Simulation summary

With r²SCAN+rVV10, we obtain for AgNb2F12 [P-1] a hole density of states mass of 15 m_e, an effective density of valence states at 300 K of 1.4e+21 per cm³, a distance to the next valence band of its spin of 0.84 eV and a distance to the valence top of the other spin of 0.13 eV.
Calculations on Cu2CaGe [P6_3/mmc] with r²SCAN yield a quadrupole coupling size (Cu) of 26.0 MHz, a highest NQR line (Cu) of 13.0 MHz, a field gradient Vzz (Ge) of 4.32 ×10²¹ V/m², a field gradient's asymmetry (Ge) of 0.00, a quadrupole coupling size (Ge) of 20.5 MHz and a highest NQR line (Ge) of 3.42 MHz.
Calculations on δ-PbCsI3 [Pnma] with r²SCAN+rVV10 yield a rms displacement at 298 K (I, a) of 0.163 Å, a rms displacement at 298 K (I, b) of 0.159 Å and a rms displacement at 298 K (I, c) of 0.165 Å.
Calculations on La3Ni2Ag4 [C2/m] with r²SCAN yield a formation energy of -0.23 eV/atom.
With r²SCAN, we obtain for a (112)-oriented Hf2Si surface [Pnma] a work function of 3.85 eV.
With r²SCAN, we obtain for BiLa3O7 [Cmcm] a percent change of axes for 1 percent of volume (a) of 0.42, a percent change of axes for 1 percent of volume (b) of 0.30 and a percent change of axes for 1 percent of volume (c) of 0.27.
With r²SCAN, we obtain for Fe5NiIr6 [Cmmm] a volume of 13.2 Å³/atom.
Calculations on interstitial Al in zinc-blende InP [F-43m] with r²SCAN+rVV10 yield a volume that one added Al atom takes up of 30.8 Å³ and a change of the cell's net moment with one Al atom added of 0.00 μB.
Calculations on SnTl3Nb [R-3m] with r²SCAN yield a magnetic moment of 0.00 μB/atom.
Calculations on electrons as charge carriers in ScTlS2 [P6_3/mmc] with r²SCAN with spin–orbit coupling (remark: The undoped crystal's own electrons and holes change the coefficient by 10 μV/K or more up to 10¹⁸ per cm³ at 900 K, and the second set's often at heavier doping and lower temperature too. Those values hang on the gap, and on giving electrons and holes the same relaxation time. r2SCAN usually makes a gap too narrow. HSE06 gives these bands a gap of 1.27 eV) yield a Seebeck coefficient at 900 K (doping 1e+18 per cm³) of -405 μV/K, a Seebeck coefficient at 900 K (doping 1e+19 per cm³) of -575 μV/K, a Seebeck coefficient at 900 K (doping 1e+20 per cm³) of -384 μV/K and a Seebeck coefficient at 900 K (doping 1e+21 per cm³) of -190 μV/K.
With GGA-PBEsol, we obtain for Ga3Te [R-3m] a shear modulus of 19 GPa and a Young's modulus of 51 GPa.
Calculations on Cd2MgTe3 [Cc] with r²SCAN yield a shear modulus of 14 GPa and a Young's modulus of 37 GPa.
Calculations on GeSi [P-6m2] with HSE yield a formation energy of 0.03 eV/atom.
With rev-vdW-DF2, we obtain for W2Pd2TiHf [Imm2] (+1.5% uniaxial strain along [010]) a volume of 17.0 Å³/atom.
With r²SCAN+U, we obtain for MnSiF6 [P2_1/c] an electron effective mass of 0.59 m_e.
With r²SCAN, we obtain for MgGaRhO4 [P4122] a rms displacement along one axis at 298 K (Mg) of 0.070 Å, a rms displacement along one axis at 298 K (Ga) of 0.062 Å, a rms displacement along one axis at 298 K (Rh) of 0.052 Å and a rms displacement along one axis at 298 K (O) of 0.068 Å.